DFT results

Q: What does r2SCAN+U give for Mn<sub>3</sub>O<sub>2</sub>F<sub>4</sub> (space group P4<sub>2</sub>/mnm, no. 136) (at 300 K)?
A: The frequency below which heat is carried in 100 nm grains (50%) is 98 cm-1 and the frequency below which heat is carried in 100 nm grains (90%) is 217 cm-1.

Task: estimate the r2SCAN+rVV10 result for AlGaMgTe<sub>4</sub> (space group I-4, no. 82) (at 600 K).
Answer: frequency below which heat is carried in 100 nm grains (50%) 37 cm-1 and frequency below which heat is carried in 100 nm grains (90%) 80 cm-1